First-principles data

When NpCuPO (space group P4/nmm) is calculated with r2SCAN, harmonic, the r2SCAN phonon entropy S_ph(298 K) is 112.8 J/(mol K), the highest optical phonon frequency at the Gamma point calculated with r2SCAN without LO/TO splitting is 494 cm^-1, the r²SCAN minimum phonon frequency (negative if imaginary, otherwise set to 0) is 0 cm^-1, the r2SCAN frequency of the lowest optical mode at Γ (negative values denote imaginary frequencies) is 85 cm^-1, the mode-averaged phonon frequency ω_avg from the r2SCAN meta-GGA is 229 cm^-1 and the r2SCAN ZPE is 42.6 meV atom⁻¹.

We ran r²SCAN on the niobium gallium carbide Nb3Ga2C (space group P4_132) and found that its distance to the convex hull is 30 meV atom⁻¹, its atomization energy per atom is 5.95 eV atom⁻¹, its DOS at the Fermi level is 0.26 per eV per atom, its bare electronic specific heat coefficient γ is 3.72 mJ/(mol K²) and its ρ is 8.13 g/cm³.

When Nb3Mo5 intermetallic (space group Im-3m) is calculated with r²SCAN, the minimum optical phonon frequency ω_min at the Γ point (imaginary modes negative) is 156.5 cm^-1, the average linear CTE at room temperature is 5.111 ×10⁻⁶ K⁻¹, the Grüneisen coefficient at a temperature of 300 K is 1.537, the constant-pressure heat capacity at room temperature is 189.36 J/(mol K) and the third-law entropy at 298.15 K is 230.24 J/(mol K).

We ran r²SCAN on Ca6TiO8 (space group Fm-3m) and found that its phonon entropy at 50 K is 8 J/(mol K), its phonon entropy at 100 K is 48 J/(mol K), its phonon entropy at 200 K is 171 J/(mol K), its phonon entropy at 298 K is 280 J/(mol K), its phonon entropy at 600 K is 513 J/(mol K) and its phonon entropy at 1000 K is 698 J/(mol K).

When the zirconium nickel germanide ZrNiGe4 (space group P4/mmm) (biaxially strained by -2% in the (001) plane) is calculated with PBEsol+DMFT, the Sommerfeld constant is 5.952 mJ/(mol K²).

When PtPdTe3Se (space group P3m1) is calculated with PBEsol+DMFT, the Sommerfeld constant is 7.152 mJ/(mol K²).

When Y2Ni2Ga intermetallic (space group Immm) is calculated with r²SCAN, the C_V,m at 50 K is 44.0 J/(mol K), the C_V,m at 100 K is 91.0 J/(mol K), the C_V,m at 200 K is 114.5 J/(mol K), the C_V,m at 298 K is 120.0 J/(mol K), the C_V,m at 600 K is 123.5 J/(mol K) and the C_V,m at 1000 K is 124.5 J/(mol K).

We ran r2SCAN+rVV10 on SiC2N6H12F6 (space group C2/m) and found that its phonon entropy at 50 K is 38 J/(mol K), its phonon entropy at 100 K is 103 J/(mol K), its phonon entropy at 200 K is 224 J/(mol K), its phonon entropy at 298 K is 335 J/(mol K), its phonon entropy at 600 K is 602 J/(mol K) and its phonon entropy at 1000 K is 853 J/(mol K).

When the (101) surface of strontium yttrium copper oxide Sr2YCu3O6 (space group P4/mmm) (slab thickness = 3.6 Å) is calculated with PBEsol+DMFT (remark: doubtful: the result may have an error that comes from the set-up or the analysis), the Sommerfeld constant is 85.30 mJ/(mol K²).

We ran r²SCAN on Au6Ga2Ge (space group C2/m) and found that its distance to the convex hull is 90 meV atom⁻¹, its atomization energy per atom is 3.36 eV atom⁻¹, its DOS at the Fermi level is 0.30 per eV per atom, its bare electronic specific heat coefficient γ is 6.48 mJ/(mol K²), its ρ is 14.09 g/cm³ and its formation energy E_f calculated with spin–orbit coupling (SOC) is -0.013 eV atom⁻¹.

We ran PBEsol+DMFT on the (100) surface of NbCo5 intermetallic (space group Cmmm) (slab thickness = 5.3 Å) and found that its Sommerfeld constant is 125.76 mJ/(mol K²).

When the cerium plutonium phosphide CePu3P4 (space group Cmmm) is calculated with r²SCAN, the distance to the convex hull is 0.0 meV atom⁻¹, the atomization energy per atom is 4.98 eV atom⁻¹, the DOS at the Fermi level is 0.96 per eV per atom, the bare electronic specific heat coefficient γ is 18.16 mJ/(mol K²), the ρ is 8.63 g/cm³ and the formation energy E_f calculated with spin–orbit coupling (SOC) is -1.583 eV atom⁻¹.

We ran PBEsol+DMFT on the (100) surface of WCoPt2 intermetallic (space group I4/mmm) (slab thickness = 7.5 Å) and found that its Sommerfeld constant is 30.492 mJ/(mol K²).

We ran r²SCAN on Gd3CuGeS7 (space group P6_3) and found that its phonon entropy at 50 K is 40 J/(mol K), its phonon entropy at 100 K is 122 J/(mol K), its phonon entropy at 200 K is 268 J/(mol K), its phonon entropy at 298 K is 372 J/(mol K), its phonon entropy at 600 K is 571 J/(mol K) and its phonon entropy at 1000 K is 721 J/(mol K).

When Pt2Pd3 intermetallic (space group I4/mmm) (biaxially strained by +0.5% in the (110) plane) is calculated with PBEsol+DMFT, the Sommerfeld constant is 22.405 mJ/(mol K²).

When the strontium manganese phosphide SrMnP (space group P4/nmm) is calculated with r2SCAN+rVV10, the distance to the convex hull is 80 meV atom⁻¹, the atomization energy per atom is 3.88 eV atom⁻¹, the DOS at the Fermi level is 0.30 per eV per atom, the bare electronic specific heat coefficient γ is 2.10 mJ/(mol K²) and the ρ is 3.95 g/cm³.

We ran r²SCAN on Mo6SnGe (space group Pm-3) and found that its average linear CTE at room temperature is 6.523 ×10⁻⁶ K⁻¹, its Grüneisen coefficient at a temperature of 300 K is 1.898, its constant-pressure heat capacity at room temperature is 190.64 J/(mol K) and its third-law entropy at 298.15 K is 238.16 J/(mol K).

We ran a learned potential, harmonic, at constant volume, without any electrons' part, on a structure that the potential relaxed and DFT didn't on CaY2Pd3Al3 intermetallic (space group Amm2) (element: Al) and found that its MLIP harmonic C_V(298 K) is 212.4 J/(mol K).

When Ba2OS (space group Pmn2_1) is calculated with r2SCAN+rVV10, the phonon entropy at 50 K is 21.6 J/(mol K), the phonon entropy at 100 K is 57.2 J/(mol K), the phonon entropy at 200 K is 112.4 J/(mol K), the phonon entropy at 298 K is 148.8 J/(mol K), the phonon entropy at 600 K is 216.4 J/(mol K) and the phonon entropy at 1000 K is 267.2 J/(mol K).

When the erbium gold antimonide Er5Au2Sb (space group I4/mcm) is calculated with r²SCAN (remark: 4f levels left out), the distance to the convex hull is 10 meV atom⁻¹, the DOS at the Fermi level is 0.75 per eV per atom, the bare electronic specific heat coefficient γ is 14.16 mJ/(mol K²), the ρ is 11.05 g/cm³ and the formation energy E_f calculated with spin–orbit coupling (SOC) is -0.896 eV atom⁻¹.

We ran PBEsol+DMFT on MoWRh2Co4 intermetallic (space group Amm2) and found that its Sommerfeld constant is 30.856 mJ/(mol K²).

We ran r²SCAN on Ag3SnBr2F6 (space group C2/m) and found that its distance to the convex hull is 4 meV atom⁻¹, its atomization energy per atom is 3.28 eV atom⁻¹, its DOS at the Fermi level is 0.39 per eV per atom, its bare electronic specific heat coefficient γ is 11.0 mJ/(mol K²), its ρ is 5.53 g/cm³ and its formation energy E_f calculated with spin–orbit coupling (SOC) is -1.625 eV atom⁻¹.

When LaPd4Sb2 (space group P42/mnm) is calculated with r²SCAN, the distance to the convex hull is 24 meV atom⁻¹, the atomization energy per atom is 4.41 eV atom⁻¹, the DOS at the Fermi level is 0.51 per eV per atom, the bare electronic specific heat coefficient γ is 8.40 mJ/(mol K²), the ρ is 9.59 g/cm³ and the formation energy E_f calculated with spin–orbit coupling (SOC) is -0.773 eV atom⁻¹.

When the europium gadolinium nitride EuGd4N5 (space group I4/mmm) is calculated with r²SCAN, the distance to the convex hull is 3 meV atom⁻¹, the atomization energy per atom is 5.86 eV atom⁻¹, the DOS at the Fermi level is 0.38 per eV per atom, the bare electronic specific heat coefficient γ is 9.0 mJ/(mol K²) and the ρ is 9.13 g/cm³.